First-principles data

| Compound | Space group | Method | Remark | Result |
|---|---|---|---|---|
| ordered Sr0.5Ca0.5Fe2Ge2 | Cmmm | PET-OMat-S (machine-learned potential) | - | volume of the conventional unit cell 349.2 Å³; number of atoms in the cell 20 |
| ZnGaAlO4 | I-4 | SevenNet-0 (machine-learned potential) | - | volume of the conventional unit cell 181.7 Å³; number of atoms in the cell 14 |
| MnFeAl | P4/nmm | PBEsol | - | volume of the conventional unit cell 68.35 Å³; number of atoms in the cell 6 |
| Ca3Al2Si2 | Immm | r2SCAN | - | volume of the conventional unit cell 343.3 Å³; number of atoms in the cell 14; volume per atom 24.52 Å³ |
| Cu2TcBr6 | R-3 | r2SCAN | - | volume of the conventional unit cell (hexagonal axes, Z = 3) 720.9 Å³ |
| RbGaTe2 | I4/mcm | HSE06 | - | volume of the conventional unit cell 562.9 Å³; number of formula units Z 4 |
| ordered In0.5Ga0.5As0.5Sb0.5 | Pmm2 | PBE | - | volume of the conventional unit cell (4 atoms) 119.4 Å³ |
| C2H4P4 | Cc | r2SCAN+D3(BJ) | - | volume of the conventional unit cell (40 atoms) 655.9 Å³ |
| CaFeF5 | P21/c | r2SCAN+U | - | volume of the conventional unit cell 397.6 Å³; number of atoms in the cell 28 |
| anti-Ruddlesden–Popper Ca4As2O | I4/mmm | MACE-MPA-0 (machine-learned potential) | - | volume of the conventional unit cell 325.8 Å³; number of formula units Z 2; volume per atom 23.27 Å³ |
| In2PSb | R3m | PBE | - | volume of the conventional unit cell (hexagonal axes, 12 atoms) 375.7 Å³ |
| CrRuCo4Al2 | R-3m | r2SCAN | - | volume of the conventional unit cell (hexagonal axes, Z = 3) 285.3 Å³ |
| CoO | R-3m | PBEsol | - | volume of the conventional unit cell (hexagonal axes) 52.51 Å³; number of formula units Z 3; volume per atom 8.751 Å³ |
| GaTe | R-3m | r2SCAN+D3(BJ) | - | volume of the conventional unit cell (hexagonal axes) 365.4 Å³; number of formula units Z 6 |
| VO2(B) | - | MACE-MPA-0 (machine-learned potential) | - | volume of the conventional unit cell 289.0 Å³; number of atoms in the cell 24 |
| Ca2CoRh2Ir2B4 | Fmmm | r2SCAN | - | volume of the conventional unit cell (Z = 4) 574.6 Å³ |
| Ba3SrFe2S9 | P3m1 | PBEsol | not the ground state | volume of the conventional unit cell (15 atoms) 351.5 Å³ |
| V12Al3Sn | Fm-3 | PBEsol | - | volume of the conventional unit cell (64 atoms) 881.1 Å³; volume per atom 13.77 Å³ |
| CdZnS2 | P-4m2 | r2SCAN+rVV10 | - | volume of the conventional unit cell 88.12 Å³; number of formula units Z 1 |
| Na3CrF6 | R3 | r2SCAN+U | - | volume of the conventional unit cell (hexagonal axes) 378.6 Å³; number of atoms in the cell 30; volume per atom 12.62 Å³ |
| Na2LiTaS4 | P-42m | TM | - | volume of the conventional unit cell 276.1 Å³; number of formula units Z 1 |
| ScAl3C3 | P63/mmc | r2SCAN | - | volume of the conventional unit cell 161.7 Å³; number of atoms in the cell 14; volume per atom 11.55 Å³ |
| Cu4Hf7S16 | R3m | r2SCAN | - | volume of the conventional unit cell (hexagonal axes, 81 atoms) 1673 Å³ |
| Ga2BiSbO8 | Cmmm | PBEsol | - | volume of the conventional unit cell (24 atoms) 272.1 Å³ |
| OsSeS | R3 | r2SCAN | - | volume of the conventional unit cell (hexagonal axes) 588.2 Å³; number of formula units Z 12 |
| AlCrGeSe5 | Pnma | r2SCAN+rVV10 | - | volume of the conventional unit cell 812.8 Å³; number of formula units Z 4 |
| Ti3MoN5 | P21/m | r2SCAN | - | volume of the conventional unit cell (Z = 4) 356.0 Å³; volume per atom 9.890 Å³ |
| ZrZn | Pm-3m | r2SCAN | - | volume of the conventional unit cell (Z = 1) 36.70 Å³; volume per atom 18.35 Å³ |
| CdCl3 | C2 | PET-OMAD-S (machine-learned potential) | - | volume of the conventional unit cell 500.0 Å³; number of formula units Z 4; volume per atom 31.25 Å³ |
| AgHgF3 | Pm-3m | LDA | - | volume of the conventional unit cell 80.77 Å³; number of formula units Z 1; volume per atom 16.15 Å³ |
| Sr6Pt2Au | P-31m | vdW-DF3-opt1 | - | volume of the conventional unit cell 335.1 Å³; number of formula units Z 1 |
| Fe5NiAl6 | Cmmm | PET-OMat-S (machine-learned potential) | - | volume of the conventional unit cell (Z = 2) 284.3 Å³ |